Computed values

When a dilute solid solution of aluminum in WC-type zirconium monotelluride is calculated with r2SCAN (remark: it replaces Te), the heat of solution at saturation is 1.82 eV and the change of volume is -2.4 Å³ per solute atom.
When ZrTi5Sn3 in P63/mcm is calculated with r2SCAN, the electrons per atom (filled shells, Sn 5p) is 3.2 and the band centre from the Fermi level (filled shells, Sn 5p) is -3.11 eV.